Task: estimate the PBEsol result for Y3BiMgSe3 [No. 221].
Answer: volume per atom 25.1 Å³/atom

Q: What does PET-MAD-S 1.6 (machine-learned potential) give for Rb2PbBr4 [No. 12] (remark: doubtful: it relaxed to a cell whose proportions differ from the given one's by over 8%)?
A: The volume per atom is 37.5 Å³/atom.